compound, symmetry, method, atomic volume [Å3/atom]
PdIrGeSi, "P4mm, No. 99", HSE06 hybrid DFT, 14.9